Computed values

| Formula | Symmetry | System | Method | Tensile surface stress τ averaged over in-plane directions [N/m] |
|---|---|---|---|---|
| CaIrIn4 | Pmma | (211) surface, ending in IrIn over Ca | r2SCAN | 1.3 |